First-principles data

1. vysotskite (PdS) (P4_2/m): r²SCAN density 6.61 g/cm³, energy above competing phases -128 meV/atom, cohesive energy 3.99 eV/atom [observed: density = 6.7 g/cm³ (300 K), cohesive energy = 724 kJ/mol, or 3.75 eV per atom (heats of formation)]
2. rhombohedral ordered Ge0.5Si0.5C (R3m), +1.6% (0001) biaxial strain: PBE0@PBE computed smallest direct gap 3.600 eV
3. triclinic K1 Na1 Pb2 Se3 (P-1): r2SCAN+rVV10 density 5.46 g/cm³, cohesive energy 3.24 eV/atom
4. rhombohedral ordered Cd0.5Hg0.5S (R3m): PBEsol (remark: doubtful: the gap is so narrow that the bands may be crossed or inverted) computed band gap 0.1 eV
5. monoclinic Au1 Pt3 Rb1 Sn4 (Cm): r²SCAN density 9.84 g/cm³, energy above competing phases 119 meV/atom, cohesive energy 4.22 eV/atom, states at Fermi level 0.30 per eV per atom
6. monoclinic Cd1 I1 (C2/m): r2SCAN+D4 energy of formation -0.5 eV per atom
7. rhombohedral AgBiSe2 (R-3m): r²SCAN electronic permittivity 18.67, lowest optical vibration at Γ 62 cm⁻¹, highest vibration at Γ, with the longitudinal shift 160 cm⁻¹, mean frequency of the polar vibrations 65 cm⁻¹
8. tetragonal H6 Mg1 Rh2 (I4/mmm), compare: mixture: PBE volume in PBE 9.80 Å³ per atom, formation energy in PBE -0.076 eV per atom
9. SnSiO4 (I41md): PBEsol volume 10 Å³ per atom
10. tetragonal Al8 Cu3 Re8 (I4/mmm), spin-unpolarized: r²SCAN energy of formation -0.3 eV per atom
11. W3Ag (Pm-3m): PET-OMat-S (machine-learned potential) volume 16 Å³ per atom
12. tetragonal Li1 N2 P1 (I-42d), +1% [100] uniaxial strain: PBEsol lattice constant c 7.206 Å, density 2.929 g/cm³, mean distance to the nearest neighbour 1.756 Å, shortest distance from Li to its first shell of neighbours 2.093 Å, longest distance from Li to its first shell of neighbours 2.093 Å, mean transverse strain -0.237 % [observed: unstrained Li1 N2 P1 (chalcopyrite, I-42d): a = 4.567, c = 7.14 Å]
13. In3Na5O4 (C2/m): PBE computed band gap 0.0 eV
14. tetragonal Li1 O2 Sc1 (I4_1/amd): PBEsol volume 10 Å³ per atom
15. tetragonal CsN3: HSE06 computed band gap 5.5 eV
16. orthorhombic Co1 H5 Na1 Rb1 (Pmmm): r²SCAN volume 13 Å³ per atom